the La-Pd-Sn compound LaPd5Sn2 [No. 71] was studied in DFT-r2SCAN, where its computed bandgap equals 0.00 eV.